According to r2SCAN + SOC, C14H9Cl3N2 [P-1] has a valence-band spin splitting of 0.00 meV, a spin-splitting parameter α of the valence band of 0.00 eV Å, an energy separation of the spin-split conduction bands of 0.00 meV and a conduction-band spin-splitting coefficient α of 0.00 eV Å.
At the r2SCAN + SOC level, C13H18BrNO2S [P-1] shows a valence-band spin splitting of 0.00 meV, a spin-splitting parameter α of the valence band of 0.00 eV Å, an energy separation of the spin-split conduction bands of 0.00 meV and a conduction-band spin-splitting coefficient α of 0.00 eV Å.
According to r2SCAN + SOC, RbLiSO3·2H2O [Cm] has a valence-band spin splitting of 0.00 meV and an energy separation of the spin-split conduction bands of 8 meV.
According to r2SCAN + SOC, Rb2LiPSe4 [Fddd] has a valence-band spin splitting of 0.00 meV, a spin-splitting parameter α of the valence band of 0.00 eV Å, an energy separation of the spin-split conduction bands of 0.00 meV and a conduction-band spin-splitting coefficient α of 0.00 eV Å.
According to r2SCAN + SOC, K3MoO(SH)S3 [Pmn21] has a valence-band spin splitting of 0.00 meV and an energy separation of the spin-split conduction bands of 0.00 meV.
At the r2SCAN + SOC level, CsSrBr2Cl [P4/mbm] shows a valence-band spin splitting of 0.00 meV, a spin-splitting parameter α of the valence band of 0.00 eV Å, an energy separation of the spin-split conduction bands of 0.00 meV and a conduction-band spin-splitting coefficient α of 0.00 eV Å.
According to r2SCAN + SOC, Ac2(CN2)S2 [C2/m] has a valence-band spin splitting of 0.00 meV, a spin-splitting parameter α of the valence band of 0.00 eV Å, an energy separation of the spin-split conduction bands of 0.00 meV and a conduction-band spin-splitting coefficient α of 0.00 eV Å.
According to r2SCAN + SOC, Ba4TeSeS2 [P2/m] has a valence-band spin splitting of 0.00 meV, a spin-splitting parameter α of the valence band of 0.00 eV Å, an energy separation of the spin-split conduction bands of 0.00 meV and a conduction-band spin-splitting coefficient α of 0.00 eV Å.
At the r2SCAN + SOC level, Ca3Zr2O7 [Cmcm] shows a valence-band spin splitting of 0.00 meV, a spin-splitting parameter α of the valence band of 0.00 eV Å, an energy separation of the spin-split conduction bands of 0.00 meV and a conduction-band spin-splitting coefficient α of 0.00 eV Å.
At the r2SCAN + SOC level, KInTe2 [I4/mcm] shows a valence-band spin splitting of 0.00 meV, a spin-splitting parameter α of the valence band of 0.00 eV Å, an energy separation of the spin-split conduction bands of 0.00 meV and a conduction-band spin-splitting coefficient α of 0.00 eV Å.
According to r2SCAN + SOC, CsH2F [Pmmn] has a valence-band spin splitting of 0.00 meV, a spin-splitting parameter α of the valence band of 0.00 eV Å, an energy separation of the spin-split conduction bands of 0.00 meV and a conduction-band spin-splitting coefficient α of 0.00 eV Å.
According to r2SCAN + SOC, NaZn(BH4)3 [P21/c] has a valence-band spin splitting of 0.00 meV, a spin-splitting parameter α of the valence band of 0.00 eV Å, an energy separation of the spin-split conduction bands of 0.00 meV and a conduction-band spin-splitting coefficient α of 0.00 eV Å.
At the r2SCAN + SOC level, Fr2CaSnCl6 [Fm-3m] shows a valence-band spin splitting of 0.00 meV, a spin-splitting parameter α of the valence band of 0.00 eV Å, an energy separation of the spin-split conduction bands of 0.00 meV and a conduction-band spin-splitting coefficient α of 0.00 eV Å.
At the r2SCAN + SOC level, Zn2AlAsO6 [C2/c] shows a valence-band spin splitting of 0.00 meV, a spin-splitting parameter α of the valence band of 0.00 eV Å, an energy separation of the spin-split conduction bands of 0.00 meV and a conduction-band spin-splitting coefficient α of 0.00 eV Å.
According to r2SCAN + SOC, BaTa2O6 [P4/mmm] has a valence-band spin splitting of 0.00 meV, a spin-splitting parameter α of the valence band of 0.00 eV Å, an energy separation of the spin-split conduction bands of 0.00 meV and a conduction-band spin-splitting coefficient α of 0.00 eV Å.
At the r2SCAN + SOC level, Sr2ScAlO5 [Cmc21] shows a valence-band spin splitting of 5 meV and an energy separation of the spin-split conduction bands of 0.00 meV.